Ba8SiGe3O16 (Pm) by SevenNet-0 (machine-learned potential) => unit-cell volume 488.8 Å³, number of atoms in the cell 28
Cs2Pt (P63/mmc) by GGA-PBE => unit-cell volume 243.8 Å³, number of formula units Z 2
CuRhAl (P3m1) by MACE-MPA-0 (machine-learned potential) => unit-cell volume (Z = 1) 40.93 Å³, volume per atom 13.64 Å³
CaNiIn4 (Pmma) by r²SCAN => unit-cell volume (Z = 2) 269.6 Å³, volume per atom 22.47 Å³